Computed values

GGA-PBEsol run on YAuS2 (C2/m) finished: cell volume V (Z = 2) = 207.9 Å³
BEEF-vdW run on CsCl-type TmCd (Pm-3m, #221) finished: unit cell volume = 51.20 Å³, number of formula units Z = 1, volume per atom = 25.60 Å³
SevenNet-l3i5 (machine-learned potential) run on ordered In0.4Ga0.2Al0.4P (R3m, #160) finished: cell volume V (hexagonal axes, 30 atoms) = 687.0 Å³
r²SCAN run on La4YMg2 (R-3m, #166) finished: unit cell volume (hexagonal axes, 21 atoms) = 702.9 Å³
r²SCAN run on Mg3Au2Al5 (C2/m, #12) finished: unit cell volume (Z = 16) = 2901 Å³
GGA-PBE run on γ-TiH (P42/mmc) finished: unit cell volume = 40.00 Å³, number of formula units Z = 2, volume per atom = 10.00 Å³
r²SCAN run on Sc6Fe2Ag (Immm) finished: unit cell volume (Z = 4) = 735.1 Å³
PBEsol+D3(BJ) run on Mg3ZnSe4 (Pm-3m) finished: cell volume = 151.6 Å³, number of formula units Z = 1, volume per atom = 18.95 Å³
GGA-PBEsol run on RbNa2AsCl6 (R-3, #148) finished: volume of the conventional unit cell (hexagonal axes, Z = 3) = 901.5 Å³
r²SCAN run on Ca2Ga3Si3O12F (P2_1/m, #11) finished: unit cell volume (Z = 2) = 475.9 Å³, volume per atom = 11.33 Å³
GGA-PBEsol run on YScAlN3 (P3m1) finished: cell volume (6 atoms) = 67.48 Å³
rev-vdW-DF2 run on In5GaSe6 (Cm, #8) finished: unit cell volume = 696.2 Å³, number of atoms in the cell = 24